Computed values

- Ti13S14 (titanium sulfide) (No. 6): DFT-r2SCAN (remark: the magnetic order is undecided) net spin moment 0.00 μ_B/atom
- AlN (aluminum nitride), As on the Al site (As(Al)), in the growth that favours it most: r2SCAN with HSE06 band edges E_f(q = -4, EF = E_VBM) 25.16 eV
- K4BeAsP (No. 160): HSE06@PBE theoretical E_gap 1.65 eV
- indium β-alumina (InAl11O17), holes: HSE06 + spin-orbit coupling (PF/τ)_max (300 K) 9.8 ×10¹⁰ W/(m K² s), (PF/τ)_max (600 K) 13 ×10¹⁰ W/(m K² s), (PF/τ)_max (900 K) 13 ×10¹⁰ W/(m K² s)
- ZnBe3O4 (zinc beryllium oxide) (No. 121): DFT-r2SCAN in-plane electron effective mass m*ab 0.45 m_e, electron effective mass along the c axis 0.47 m_e
- Cs3MgZn2F9 (cesium magnesium zinc fluoride) (No. 164): r2SCAN + spin-orbit coupling spin splitting of the valence band 0.00 meV, VB spin-splitting coefficient α 0.00 eV Å, spin splitting ΔCB 0.00 meV, spin-splitting coefficient α for conduction electrons 0.00 eV Å
- LiInAl2Cl8 (lithium indium aluminum chloride) (No. 164): r2SCAN+rVV10 shifted to the HSE06 gap lowest photon energy with direct absorption coefficient α_dir ≥ 1 μm⁻¹ 5.39 eV, theoretical absorption onset relative to the band gap 0.05 eV, lowest photon energy with direct absorption coefficient α_dir ≥ 10 μm⁻¹ 5.42 eV, coefficient of direct absorption for 589 nm light 0.00 per μm, photovoltaic efficiency limit of a 0.5 μm film from direct optical transitions 0.0 %
- TeSO4 (No. 46): r2SCAN+D4 average volume per atom 14.7 Å3/atom